Computed values

According to r2SCAN meta-GGA, Sr<sub>3</sub>Mg<sub>2</sub>Zn [P4/mmm, #123] has a V<sub>zz</sub> at the Mg nucleus of -0.08 ×10²¹ V/m², an EFG asymmetry parameter η at the Mg site of 0.00, a magnitude of e²qQ/h at the Mg site of 0.376 MHz, a highest nuclear quadrupole resonance frequency of magnesium of 0.113 MHz, a V<sub>zz</sub> at the Zn nucleus of -0.07 ×10²¹ V/m² and an EFG asymmetry parameter η at the Zn site of 0.00.
According to r2SCAN meta-GGA, Sc<sub>3</sub>CSe [P2<sub>1</sub>/m, #11] has a V<sub>zz</sub> at the C nucleus of 0.63 ×10²¹ V/m², an EFG asymmetry parameter η at the C site of 0.22, a V<sub>zz</sub> at the Se nucleus of -6.54 ×10²¹ V/m² and an EFG asymmetry parameter η at the Se site of 0.17.
At the r2SCAN+rVV10 level, Y<sub>2</sub>GeI<sub>2</sub> [R-3m, #166] shows a V<sub>zz</sub> at the Y nucleus of 0.197 ×10²¹ V/m², an EFG asymmetry parameter η at the Y site of 0.00, a V<sub>zz</sub> at the Ge nucleus of 0.25 ×10²¹ V/m², an EFG asymmetry parameter η at the Ge site of 0.00, a magnitude of e²qQ/h at the Ge site of 1.19 MHz and a highest nuclear quadrupole resonance frequency of germanium of 0.198 MHz.
According to r2SCAN+rVV10, C<sub>14</sub>H<sub>8</sub>N<sub>2</sub>O<sub>6</sub>U [P-1, #2] has a V<sub>zz</sub> at the N nucleus of -10.9 ×10²¹ V/m², an EFG asymmetry parameter η at the N site of 0.39, a magnitude of e²qQ/h at the N site of 5.40 MHz, a highest nuclear quadrupole resonance frequency of nitrogen of 4.58 MHz, a V<sub>zz</sub> at the U nucleus of 99.9 ×10²¹ V/m² and an EFG asymmetry parameter η at the U site of 0.06.
According to r2SCAN+rVV10, ZrGeSe3S [Cmc21] has a V<sub>zz</sub> at the Zr nucleus of -2.50 ×10²¹ V/m², an EFG asymmetry parameter η at the Zr site of 0.48, a magnitude of e²qQ/h at the Zr site of 10.7 MHz, a highest nuclear quadrupole resonance frequency of zirconium of 3.07 MHz, a V<sub>zz</sub> at the Ge nucleus of -13.4 ×10²¹ V/m² and an EFG asymmetry parameter η at the Ge site of 0.05.
According to r2SCAN meta-GGA, Sc<sub>6</sub>Al<sub>2</sub>CO [Fm-3m, #225] has a V<sub>zz</sub> at the O nucleus of 0.00 ×10²¹ V/m².
According to r2SCAN+rVV10, C<sub>5</sub>HF<sub>4</sub>N [Pnma, #62] has a V<sub>zz</sub> at the H nucleus of 2.87 ×10²¹ V/m², an EFG asymmetry parameter η at the H site of 0.05, a magnitude of e²qQ/h at the H site of 0.199 MHz, a highest nuclear quadrupole resonance frequency of hydrogen of 0.152 MHz, a V<sub>zz</sub> at the N nucleus of -8.24 ×10²¹ V/m² and an EFG asymmetry parameter η at the N site of 0.06.
According to r2SCAN meta-GGA, Pd<sub>3</sub>Ag<sub>2</sub>Au<sub>4</sub> [C2/m, #12] has a V<sub>zz</sub> at the Ag nucleus of 0.74 ×10²¹ V/m².
At the r2SCAN meta-GGA level, Y<sub>3</sub>Pt<sub>2</sub>CuIn<sub>3</sub> [P-62m, #189] shows a V<sub>zz</sub> at the Y nucleus of 5.45 ×10²¹ V/m², an EFG asymmetry parameter η at the Y site of 0.07, a V<sub>zz</sub> at the Cu nucleus of 3.07 ×10²¹ V/m², an EFG asymmetry parameter η at the Cu site of 0.00, a magnitude of e²qQ/h at the Cu site of 16.3 MHz and a highest nuclear quadrupole resonance frequency of copper of 8.17 MHz.
At the r2SCAN+rVV10 level, HgGa2TeS3 [P1] shows a V<sub>zz</sub> at the Te nucleus of -22.3 ×10²¹ V/m² and an EFG asymmetry parameter η at the Te site of 0.39.
According to r2SCAN meta-GGA, Rh<sub>2</sub>HfSi [Cmcm, #63] has a V<sub>zz</sub> at the Si nucleus of -1.00 ×10²¹ V/m² and an EFG asymmetry parameter η at the Si site of 0.97.
At the r2SCAN meta-GGA level, Ti5Ga3 [P63/mcm] shows a V<sub>zz</sub> at the Ga nucleus of 5.78 ×10²¹ V/m², an EFG asymmetry parameter η at the Ga site of 0.38, a magnitude of e²qQ/h at the Ga site of 23.9 MHz and a highest nuclear quadrupole resonance frequency of gallium of 12.2 MHz.
At the r2SCAN meta-GGA level, Zr3Al2O [P4132] shows a V<sub>zz</sub> at the Zr nucleus of -7.50 ×10²¹ V/m², an EFG asymmetry parameter η at the Zr site of 0.70, a magnitude of e²qQ/h at the Zr site of 31.9 MHz, a highest nuclear quadrupole resonance frequency of zirconium of 8.86 MHz, a V<sub>zz</sub> at the Al nucleus of -1.69 ×10²¹ V/m² and an EFG asymmetry parameter η at the Al site of 0.00.
At the r2SCAN meta-GGA level, YNiAl4 [Pmma] shows a V<sub>zz</sub> at the Y nucleus of 5.21 ×10²¹ V/m², an EFG asymmetry parameter η at the Y site of 0.13, a V<sub>zz</sub> at the Ni nucleus of 2.16 ×10²¹ V/m², an EFG asymmetry parameter η at the Ni site of 0.03, a magnitude of e²qQ/h at the Ni site of 8.46 MHz and a highest nuclear quadrupole resonance frequency of nickel of 4.23 MHz.
According to r2SCAN meta-GGA, CaCuGe2O6 [C2/c] has a V<sub>zz</sub> at the Ca nucleus of -3.35 ×10²¹ V/m², an EFG asymmetry parameter η at the Ca site of 0.95, a magnitude of e²qQ/h at the Ca site of 3.31 MHz, a highest nuclear quadrupole resonance frequency of calcium of 0.640 MHz, a V<sub>zz</sub> at the Cu nucleus of 22.4 ×10²¹ V/m² and an EFG asymmetry parameter η at the Cu site of 0.06.
At the r2SCAN meta-GGA level, HfS<sub>2</sub> [P2<sub>1</sub>/m, #11] shows a V<sub>zz</sub> at the Hf nucleus of -11.0 ×10²¹ V/m², an EFG asymmetry parameter η at the Hf site of 0.51, a magnitude of e²qQ/h at the Hf site of 896 MHz and a highest nuclear quadrupole resonance frequency of hafnium of 187 MHz.
According to r2SCAN+rVV10, Cs6TeBr4 [Cmcm] has a V<sub>zz</sub> at the Te nucleus of -8.76 ×10²¹ V/m² and an EFG asymmetry parameter η at the Te site of 0.41.
According to r2SCAN meta-GGA, Sc<sub>3</sub>Hf<sub>2</sub>Co<sub>2</sub> [C2/m, #12] has a V<sub>zz</sub> at the Hf nucleus of 6.44 ×10²¹ V/m², an EFG asymmetry parameter η at the Hf site of 0.79, a magnitude of e²qQ/h at the Hf site of 525 MHz, a highest nuclear quadrupole resonance frequency of hafnium of 105 MHz, a V<sub>zz</sub> at the Co nucleus of -6.72 ×10²¹ V/m² and an EFG asymmetry parameter η at the Co site of 0.62.
At the r2SCAN meta-GGA level, ordered LiHf<sub>0.5</sub>Zr<sub>0.5</sub>ON [P4/mmm, #123] shows a V<sub>zz</sub> at the Li nucleus of -0.115 ×10²¹ V/m², an EFG asymmetry parameter η at the Li site of 0.00, a magnitude of e²qQ/h at the Li site of 0.111 MHz, a highest nuclear quadrupole resonance frequency of lithium of 0.056 MHz, a V<sub>zz</sub> at the Hf nucleus of -8.62 ×10²¹ V/m² and an EFG asymmetry parameter η at the Hf site of 0.00.
At the r2SCAN meta-GGA level, Pb<sub>2</sub>GeF<sub>8</sub> [C2/m, #12] shows a V<sub>zz</sub> at the Pb nucleus of 18.2 ×10²¹ V/m², an EFG asymmetry parameter η at the Pb site of 0.80, a V<sub>zz</sub> at the Ge nucleus of -5.90 ×10²¹ V/m², an EFG asymmetry parameter η at the Ge site of 0.07, a magnitude of e²qQ/h at the Ge site of 28.0 MHz and a highest nuclear quadrupole resonance frequency of germanium of 4.66 MHz.
At the r2SCAN+rVV10 level, Ca<sub>2</sub>NiZn [R3m, #160] shows a V<sub>zz</sub> at the Ni nucleus of 1.87 ×10²¹ V/m², an EFG asymmetry parameter η at the Ni site of 0.00, a magnitude of e²qQ/h at the Ni site of 7.33 MHz, a highest nuclear quadrupole resonance frequency of nickel of 3.67 MHz, a V<sub>zz</sub> at the Zn nucleus of 6.40 ×10²¹ V/m² and an EFG asymmetry parameter η at the Zn site of 0.00.
According to r2SCAN meta-GGA, EuMn<sub>2</sub>P<sub>2</sub> [P-3m1, #164] has a V<sub>zz</sub> at the Eu nucleus of -1.90 ×10²¹ V/m², an EFG asymmetry parameter η at the Eu site of 0.00, a magnitude of e²qQ/h at the Eu site of 41.6 MHz, a highest nuclear quadrupole resonance frequency of europium of 12.5 MHz, a V<sub>zz</sub> at the Mn nucleus of -1.64 ×10²¹ V/m² and an EFG asymmetry parameter η at the Mn site of 0.00.
At the r2SCAN meta-GGA level, Ba<sub>2</sub>InSn<sub>3</sub> [Fmmm, #69] shows a V<sub>zz</sub> at the In nucleus of -3.15 ×10²¹ V/m², an EFG asymmetry parameter η at the In site of 0.25, a magnitude of e²qQ/h at the In site of 58.8 MHz and a highest nuclear quadrupole resonance frequency of indium of 9.76 MHz.
According to r2SCAN+U, LiMn<sub>2</sub>O<sub>4</sub> [C2/m, #12] has a V<sub>zz</sub> at the Li nucleus of 0.06 ×10²¹ V/m², an EFG asymmetry parameter η at the Li site of 0.42, a magnitude of e²qQ/h at the Li site of 0.058 MHz and a highest nuclear quadrupole resonance frequency of lithium of 0.030 MHz.